compound & space group & functional & result \\
\hline
Au$_4$Ca$_3$In$_4$ & Immm, #71 & r²SCAN & intraband plasma frequency 4.26 eV; RMS Fermi velocity 6.11 ×10⁵ m/s; ρ·λ 18.6 ×10⁻¹⁶ Ω m²; ω$_p$,min 3.73 eV; maximum Drude plasma frequency 4.60 eV; ρλ along the most favorable axis 16.6 ×10⁻¹⁶ Ω m² \\
Co$_2$IrRhSi$_2$Ti$_2$ & P$\bar{4}$m2, #115 & r²SCAN & intraband plasma frequency 0.25 eV; RMS Fermi velocity 1.22 ×10⁵ m/s; ω$_p$,min 0.24 eV; maximum Drude plasma frequency 0.25 eV; degree of spin polarization of the current 100 % \\
MgZr$_3$ & Pmmn, #59 & r²SCAN & intraband plasma frequency 2.19 eV; RMS Fermi velocity 2.27 ×10⁵ m/s; ρ·λ 25.2 ×10⁻¹⁶ Ω m²; ω$_p$,min 2.05 eV; maximum Drude plasma frequency 2.42 eV; ρλ along the most favorable axis 21.9 ×10⁻¹⁶ Ω m² \\
PdSi$_2$SrZn & I$\bar{4}$m2, #119 & r²SCAN & intraband plasma frequency 5.18 eV; RMS Fermi velocity 7.90 ×10⁵ m/s; ρ·λ 15.1 ×10⁻¹⁶ Ω m²; ω$_p$,min 5.06 eV; maximum Drude plasma frequency 5.42 eV; ρλ along the most favorable axis 13.4 ×10⁻¹⁶ Ω m² \\
Ca$_2$In$_{12}$Pd$_7$ & P$\bar{6}$, #174 & r²SCAN & intraband plasma frequency 3.89 eV; RMS Fermi velocity 5.79 ×10⁵ m/s; ρ·λ 21.2 ×10⁻¹⁶ Ω m²; ω$_p$,min 2.69 eV; maximum Drude plasma frequency 5.56 eV; ρλ along the most favorable axis 11.3 ×10⁻¹⁶ Ω m² \\
GaIrMnV & I$\bar{4}$m2, #119 & r²SCAN & intraband plasma frequency 3.74 eV; RMS Fermi velocity 3.67 ×10⁵ m/s; ρ·λ 13.5 ×10⁻¹⁶ Ω m²; ω$_p$,min 3.36 eV; maximum Drude plasma frequency 4.41 eV; ρλ along the most favorable axis 10.7 ×10⁻¹⁶ Ω m² \\
Al$_{17}$Zn$_{12}$ & I$\bar{4}$3m, #217 & r²SCAN & intraband plasma frequency 5.68 eV; RMS Fermi velocity 7.63 ×10⁵ m/s; ρ·λ 12.8 ×10⁻¹⁶ Ω m² \\
BaCuInSn$_2$ & Imm2, #44 & r²SCAN & intraband plasma frequency 3.94 eV; RMS Fermi velocity 7.30 ×10⁵ m/s; ρ·λ 24.6 ×10⁻¹⁶ Ω m²; ω$_p$,min 3.15 eV; maximum Drude plasma frequency 4.72 eV; ρλ along the most favorable axis 18.0 ×10⁻¹⁶ Ω m² \\
MgVZn$_6$ & P4/mmm, #123 & r²SCAN & intraband plasma frequency 4.20 eV; RMS Fermi velocity 5.97 ×10⁵ m/s; ρ·λ 18.0 ×10⁻¹⁶ Ω m²; ω$_p$,min 3.02 eV; maximum Drude plasma frequency 4.68 eV; ρλ along the most favorable axis 15.0 ×10⁻¹⁶ Ω m² \\
Ca2Pd6As3 & P-62m & r²SCAN & intraband plasma frequency 2.89 eV; RMS Fermi velocity 4.99 ×10⁵ m/s; ρ·λ 30.6 ×10⁻¹⁶ Ω m²; ω$_p$,min 2.63 eV; maximum Drude plasma frequency 3.34 eV; ρλ along the most favorable axis 21.3 ×10⁻¹⁶ Ω m² \\
As$_3$Pd$_2$Sr$_3$ & Cmcm, #63 & r²SCAN+rVV10 & intraband plasma frequency 2.26 eV; RMS Fermi velocity 4.18 ×10⁵ m/s; ρ·λ 45.0 ×10⁻¹⁶ Ω m²; ω$_p$,min 1.07 eV; maximum Drude plasma frequency 3.35 eV; ρλ along the most favorable axis 22.9 ×10⁻¹⁶ Ω m² \\
Ga$_2$La$_4$Sn$_5$ & P2/m, #10 & r²SCAN & intraband plasma frequency 2.91 eV; RMS Fermi velocity 5.52 ×10⁵ m/s; ρ·λ 33.9 ×10⁻¹⁶ Ω m²; ω$_p$,min 2.41 eV; maximum Drude plasma frequency 3.66 eV; ρλ along the most favorable axis 24.4 ×10⁻¹⁶ Ω m² \\
AgAl$_2$CaCu$_2$ & Cmmm, #65 & r²SCAN & intraband plasma frequency 5.31 eV; RMS Fermi velocity 8.81 ×10⁵ m/s; ρ·λ 16.2 ×10⁻¹⁶ Ω m²; ω$_p$,min 3.83 eV; maximum Drude plasma frequency 6.52 eV; ρλ along the most favorable axis 11.6 ×10⁻¹⁶ Ω m² \\
IrLa$_3$Ni$_2$Zn$_3$ & P$\bar{6}$2m, #189 & r²SCAN & intraband plasma frequency 3.35 eV; RMS Fermi velocity 3.83 ×10⁵ m/s; ρ·λ 18.0 ×10⁻¹⁶ Ω m²; ω$_p$,min 3.13 eV; maximum Drude plasma frequency 3.74 eV; ρλ along the most favorable axis 14.2 ×10⁻¹⁶ Ω m² \\
Y3Sc7Pt4 & C2/m & r²SCAN & intraband plasma frequency 1.62 eV; RMS Fermi velocity 1.42 ×10⁵ m/s; ρ·λ 29.4 ×10⁻¹⁶ Ω m²; ω$_p$,min 1.44 eV; maximum Drude plasma frequency 1.85 eV; ρλ along the most favorable axis 24.1 ×10⁻¹⁶ Ω m² \\
Ba6PdPtIn & P312 & r²SCAN & intraband plasma frequency 1.68 eV; RMS Fermi velocity 2.96 ×10⁵ m/s; ρ·λ 53.9 ×10⁻¹⁶ Ω m²; ω$_p$,min 1.58 eV; maximum Drude plasma frequency 1.87 eV; ρλ along the most favorable axis 42.5 ×10⁻¹⁶ Ω m² \\
CoGaTa & P$\bar{6}$2m, #189 & r²SCAN & intraband plasma frequency 0.69 eV; RMS Fermi velocity 2.07 ×10⁵ m/s; ρ·λ 250 ×10⁻¹⁶ Ω m²; ω$_p$,min 0.67 eV; maximum Drude plasma frequency 0.72 eV; ρλ along the most favorable axis 238 ×10⁻¹⁶ Ω m² \\
AuCuGa$_4$ & P4/mmm, #123 & r²SCAN & intraband plasma frequency 7.17 eV; RMS Fermi velocity 10.7 ×10⁵ m/s; ρ·λ 11.0 ×10⁻¹⁶ Ω m²; ω$_p$,min 6.60 eV; maximum Drude plasma frequency 7.44 eV; ρλ along the most favorable axis 10.3 ×10⁻¹⁶ Ω m² \\
AgIrY$_2$ & Fm$\bar{3}$m, #225 & r²SCAN & intraband plasma frequency 4.97 eV; RMS Fermi velocity 6.01 ×10⁵ m/s; ρ·λ 12.2 ×10⁻¹⁶ Ω m² \\
B$_6$Ta$_2$TiV$_2$ & Cmmm, #65 & r²SCAN & intraband plasma frequency 3.49 eV; RMS Fermi velocity 4.72 ×10⁵ m/s; ρ·λ 20.3 ×10⁻¹⁶ Ω m²; ω$_p$,min 3.24 eV; maximum Drude plasma frequency 3.69 eV; ρλ along the most favorable axis 17.5 ×10⁻¹⁶ Ω m² \\
BaIrSr$_4$ & C2/c, #15 & r²SCAN & intraband plasma frequency 1.75 eV; RMS Fermi velocity 3.21 ×10⁵ m/s; ρ·λ 55.0 ×10⁻¹⁶ Ω m²; ω$_p$,min 1.34 eV; maximum Drude plasma frequency 1.94 eV; ρλ along the most favorable axis 45.2 ×10⁻¹⁶ Ω m² \\
Cu2SiTe4 & I-42m & r²SCAN+rVV10 & intraband plasma frequency 3.30 eV; RMS Fermi velocity 4.33 ×10⁵ m/s; ρ·λ 21.6 ×10⁻¹⁶ Ω m²; ω$_p$,min 3.11 eV; maximum Drude plasma frequency 3.66 eV; ρλ along the most favorable axis 18.0 ×10⁻¹⁶ Ω m² \\
Sc2AuAl & P4/mmm & r²SCAN & intraband plasma frequency 3.85 eV; RMS Fermi velocity 4.60 ×10⁵ m/s; ρ·λ 16.6 ×10⁻¹⁶ Ω m²; ω$_p$,min 3.60 eV; maximum Drude plasma frequency 4.31 eV; ρλ along the most favorable axis 12.7 ×10⁻¹⁶ Ω m² \\
Bi$_6$SrY$_5$ & C2/m, #12 & r²SCAN+rVV10 & intraband plasma frequency 2.74 eV; RMS Fermi velocity 6.67 ×10⁵ m/s; ρ·λ 45.6 ×10⁻¹⁶ Ω m²; ω$_p$,min 2.71 eV; maximum Drude plasma frequency 2.76 eV; ρλ along the most favorable axis 45.2 ×10⁻¹⁶ Ω m² \\
BiCu$_3$ & P$\bar{3}$m1, #164 & r²SCAN+rVV10 & intraband plasma frequency 6.18 eV; RMS Fermi velocity 7.79 ×10⁵ m/s; ρ·λ 10.4 ×10⁻¹⁶ Ω m²; ω$_p$,min 5.66 eV; maximum Drude plasma frequency 6.42 eV; ρλ along the most favorable axis 9.88 ×10⁻¹⁶ Ω m² \\
YCo5P2 & Immm & r²SCAN & intraband plasma frequency 2.47 eV; RMS Fermi velocity 2.36 ×10⁵ m/s; ρ·λ 20.6 ×10⁻¹⁶ Ω m²; ω$_p$,min 2.36 eV; maximum Drude plasma frequency 2.55 eV; ρλ along the most favorable axis 19.1 ×10⁻¹⁶ Ω m² \\
Mg4AgAu15 & P4/mmm & r²SCAN & intraband plasma frequency 7.37 eV; RMS Fermi velocity 11.2 ×10⁵ m/s; ρ·λ 10.4 ×10⁻¹⁶ Ω m²; ω$_p$,min 7.14 eV; maximum Drude plasma frequency 7.48 eV; ρλ along the most favorable axis 10.2 ×10⁻¹⁶ Ω m² \\
LaPd5As2 & Immm & r²SCAN & intraband plasma frequency 2.97 eV; RMS Fermi velocity 3.35 ×10⁵ m/s; ρ·λ 19.9 ×10⁻¹⁶ Ω m²; ω$_p$,min 2.84 eV; maximum Drude plasma frequency 3.20 eV; ρλ along the most favorable axis 16.7 ×10⁻¹⁶ Ω m² \\
Ni$_{15}$Y$_2$Zn$_2$ & R$\bar{3}$m, #166 & r²SCAN & intraband plasma frequency 3.07 eV; RMS Fermi velocity 2.36 ×10⁵ m/s; ρ·λ 15.7 ×10⁻¹⁶ Ω m²; ω$_p$,min 2.88 eV; maximum Drude plasma frequency 3.16 eV; ρλ along the most favorable axis 15.6 ×10⁻¹⁶ Ω m² \\
Cr$_2$NiRh$_6$ & C2/m, #12 & r²SCAN & intraband plasma frequency 4.84 eV; RMS Fermi velocity 3.60 ×10⁵ m/s; ρ·λ 8.31 ×10⁻¹⁶ Ω m²; ω$_p$,min 4.50 eV; maximum Drude plasma frequency 5.11 eV; ρλ along the most favorable axis 7.53 ×10⁻¹⁶ Ω m² \\
CoRuTa & P6$_3$/mmc, #194 & r²SCAN & intraband plasma frequency 3.94 eV; RMS Fermi velocity 3.64 ×10⁵ m/s; ρ·λ 13.4 ×10⁻¹⁶ Ω m²; ω$_p$,min 3.72 eV; maximum Drude plasma frequency 4.33 eV; ρλ along the most favorable axis 12.6 ×10⁻¹⁶ Ω m² \\
AsCaGeRu$_2$ & I4mm, #107 & r²SCAN & intraband plasma frequency 3.72 eV; RMS Fermi velocity 4.16 ×10⁵ m/s; ρ·λ 16.1 ×10⁻¹⁶ Ω m²; ω$_p$,min 3.49 eV; maximum Drude plasma frequency 4.13 eV; ρλ along the most favorable axis 12.5 ×10⁻¹⁶ Ω m² \\